formula; symmetry; method; Cu NQCC (absolute value) [MHz]; highest NQR transition frequency for Cu [MHz]; main component Vzz of the EFG tensor at In [×10²¹ V/m²]; asymmetry parameter of the electric field gradient at In; In NQCC (absolute value) [MHz]; highest NQR transition frequency for In [MHz]
La3CuIn3Ge2; P-62m; r2SCAN meta-GGA; 7.46; 3.73; -7.48; 0.64; 140; 22.5